## Mn3Ni2Rh in P-3m1
G₀W₀@PBEsol results
lifetime of electrons at 2 eV by G0W0 from PBEsol: 3.6 fs
inelastic mean free path of electrons at 2 eV by G0W0 from PBEsol: 1.1 nm
inelastic mean free path of electrons at 5 eV by G0W0 from PBEsol: 0.9 nm
lifetime of holes at 2 eV by G0W0 from PBEsol: 3.9 fs
inelastic mean free path of holes at 2 eV by G0W0 from PBEsol: 0.7 nm
ratio of majority to minority electrons' paths at 2 eV by G0W0 from PBEsol: 17.9

## BiLaO₃ in #148, conduction electrons
HSE06+SOC results
highest power factor over relaxation time (with a coefficient of at least 100 microvolt per K, 300 K): 5.7 ×10¹⁰ W/(m K² s)

## Tl3AsS3 in R3m, temperature: 600, bands: hse06, carriers: electrons, doping: 19
perturbation theory (r2SCAN) results
electronic permittivity, as AMSET was given it: 9.0

## Zr4FeZn in P4/mcc
r2SCAN results
largest spin moment within a sphere: 2.13 μB

## YIn₂ScN₄ in #25
MACE-MPA-0 (machine-learned potential) results
bulk modulus: 108 GPa

## AgBC₄N₄ in #215, Te atom occupying an Ag lattice site (TeAg), 1 in 4
MGGAC results
net spin moment of the cell: 0.988 μB
largest spin moment on one atom: 0.493 μB

## CrYO₄F in #12
r2SCAN results
elastic constant (C11): 124 GPa
elastic constant (C12): 34.2 GPa
elastic constant (C13): 58.7 GPa
elastic constant (C22): 183 GPa
elastic constant (C23): 34.5 GPa
elastic constant (C33): 138 GPa

## Ba2MgAu3Bi4 in P-4m2
r2SCAN+rVV10 results
interband ε2 (3 eV): 14
interband ε2 (5 eV): 6.5

## Zn5S2SeTe2 in C2/m
r2SCAN results
density of states within about 0.2 eV of the Fermi level: 0.114 states/eV per atom

## Pd₆Ni₆Y in #71
r2SCAN results
net magnetic moment: 0.42 μB/atom

## C2H4K2N2O5 in P21/c, N vacancy, site 4e at 0.26 0.51 0.52
r2SCAN+rVV10 with HSE06 band edges results
unpaired electrons (charge +1): 0.00
unpaired electrons (charge 0): 1
unpaired electrons (charge -1): 0.00

## Ga₇Ir₃ in #229
r2SCAN results
absorption of a small sphere in water (400 to 700 nm): 16 μm²/μm³
absorption of a small sphere in water (700 to 1350 nm): 8.0 μm²/μm³

## Co₂NbB₂ in #139
r2SCAN results
mean Bader charge (Nb): 1.60 e
mean Bader charge (Co): -0.18 e
mean Bader charge (B): -0.62 e

## Ga₂InN₃ in #44, at 2.5 GPa
SCAN0 results
theoretical smallest direct gap: 2.832 eV

## ScCuSrS₃ in #63
r2SCAN results
energy above hull: 0.0 meV/atom
cohesive energy: 4.96 eV/atom
density: 4.03 g/cm³

## YLiSe₂ in #166
r2SCAN results
mean Bader basin volume (Li): 4.1 Å³
mean Bader basin volume (Y): 14.9 Å³
mean Bader basin volume (Se): 36.9 Å³

## Bi₂BaO₆ in #162, O self-interstitial (Oᵢ)
r2SCAN with HSE06 band edges results
transition level above valence band (+4/+3): 0.07 eV
transition level below conduction band (+4/+3): 2.75 eV
transition level above valence band (+1/0): 1.71 eV
transition level below conduction band (+1/0): 1.11 eV

## Ba3Fe2TeO9 in P63mc, at 300 K
r2SCAN+U results
frequency below which heat is carried (50%): 56 cm-1
frequency below which heat is carried (90%): 185 cm-1

## Ni₄Ti₇La in #44, far pair
SevenNet-l3i5 (machine-learned potential) results
interaction energy of the pair (negative for attraction): 0.177 eV

## ilmenite-type NiMnO₃, -1% biaxial strain in the (0001) plane
PET-OMat-S (machine-learned potential) results
lowest optical phonon at the zone centre (negative if imaginary): 184.3 cm⁻¹

## R-3m NaHoS2(10-14) on F-43m AlAs(100)
r2SCAN+rVV10 results
work of separation: 0.969 J/m²
shortest distance across: 2.37 Å
interface dipole: -1.69 eV

## Ba₈Sb₃AsI₄ in #166
r2SCAN+rVV10 results
field gradient Vzz (Sb): 4.72 ×10²¹ V/m²
field gradient's asymmetry (Sb): 0.34
quadrupole coupling size (Sb): 62.0 MHz
highest NQR line (Sb): 18.2 MHz
field gradient Vzz (As): 3.15 ×10²¹ V/m²
field gradient's asymmetry (As): 0.00

## Rb₂U₃O₁₄Te₂ in #2
r2SCAN results
electron density of states mass: 23 m_e
effective density of conduction states at 300 K: 2.8e+21 per cm³
distance to the next conduction band: 0.01 eV
hole mass: 4.7 m_e
hole density of states mass: 3.9 m_e
effective density of valence states at 300 K: 2e+20 per cm³

## BaCa3Pd8 in P3m1
r2SCAN results
mean Bader charge (Ba): 1.12 e
mean Bader charge (Ca): 1.38 e
mean Bader charge (Pd): -0.66 e